Calculated properties

Sc4Sb3Te(010) slab (Cmmm) | RPBE (remark: on the Sc2SbTe side of (010), nearest to Sc) | RPBE energy barrier for dissociative chemisorption of N2(g): 2.19 eV | final-state energy E_FS for N2 dissociation (adjacent fragments, RPBE): -0.38 eV